We ran LDA on Heusler InAu$_{2}$Y [Fm$\bar{3}$m] and found that its D(E) averaged from about 0.2 eV below to about 0.2 eV above E$_{F}$ is 0.399 states/eV per atom and its average v$_{F}$ is 8.444 10⁵ m/s.